First-principles data

With r2SCAN+SOC, we obtain for Sr₃Ca₅Te₈ (R3̄m, rhombohedral) a VB split-off energy of 0.87 eV, a spin splitting ΔEVB of 0.00 meV, a spin-splitting parameter α of the valence band of 0.00 eV Å, a spin splitting ΔCB of 0.00 meV and a spin-splitting coefficient α for conduction electrons of 0.00 eV Å.

With r2SCAN+SOC, we obtain for Sc(BH4)3 (Fm-3c) a VB split-off energy of 0.006 eV, a spin splitting ΔEVB of 0.00 meV, a spin-splitting parameter α of the valence band of 0.00 eV Å, a conduction-band spin-orbit splitting ΔSO of 0.014 eV and a spin splitting ΔCB of 0.00 meV.

With r2SCAN+SOC, we obtain for WO3 (Im-3) a VB split-off energy of 0.020 eV, a spin splitting ΔEVB of 0.00 meV, a spin-splitting parameter α of the valence band of 0.00 eV Å, a conduction-band spin-orbit splitting ΔSO of 0.55 eV and a spin splitting ΔCB of 0.00 meV.

With r2SCAN+SOC, we obtain for ZnInAsTe (R3m, rhombohedral) a VB split-off energy of 0.54 eV, a spin splitting ΔEVB of 0.00 meV, a spin splitting ΔCB of 2 meV and a spin-splitting coefficient α for conduction electrons of 0.47 eV Å.